Compound & Space group & Method & Largest principal value of the lattice thermal conductivity tensor at 300 K calculated with the r²SCAN functional [W m⁻¹ K⁻¹] \\
\hline
copper aluminum ditelluride & I$\bar{4}$2d & r²SCAN & 9.80 \\
triclinic La$_{2}$W$_{2}$O$_{9}$ & - & r²SCAN & 2.23 \\